DFT results

spinel Ho₂MgSe₄, at 300 K | r2SCAN+rVV10 | frequency below which phonons contribute 50% of κL in 100 nm grains: 44 cm^-1 | frequency below which phonons contribute 90% of κL in 100 nm grains: 117 cm^-1
KZn₄AsP₂ (space group R3̄m), at 300 K | DFT-r2SCAN | frequency below which phonons contribute 50% of κL in 100 nm grains: 67 cm^-1 | frequency below which phonons contribute 90% of κL in 100 nm grains: 153 cm^-1